First-principles data

Sc3CuO [Cmcm]
functional: r²SCAN
energy above the hull (EAH): 60 meV per atom
cohesive energy per atom: 5.18 eV/atom
density of states at the Fermi energy: 0.93 per eV per atom
unrenormalized Sommerfeld coefficient γ0: 10.95 mJ/(mol K²)
D_calc: 4.44 g/cc

ordered Sr0.5Ca1.5Zn [No. 99]
functional: r²SCAN
energy above the hull (EAH): 19 meV per atom
cohesive energy per atom: 1.98 eV/atom
density of states at the Fermi energy: 0.77 per eV per atom
unrenormalized Sommerfeld coefficient γ0: 5.40 mJ/(mol K²)
D_calc: 2.94 g/cc